Simulation summary

| Crystal | Symmetry | Method | Result |
|---|---|---|---|
| Rb<sub>2</sub>POF<sub>5</sub> | I4mm, no. 107 | DFT-r2SCAN | cell volume V (18 atoms) 298.6 Å³ |
| Li<sub>15</sub>Ge<sub>4</sub> | I-43d, no. 220 | DFT-r2SCAN | cell volume V 1216 Å³; number of formula units Z 4 |